Computed values

With r2SCAN meta-GGA, we obtain for Pt8Ni2ZnHg in I4/mmm a wavenumber of the lowest-lying optical phonon at the Brillouin zone centre (negative if imaginary) of 53.37 cm⁻¹.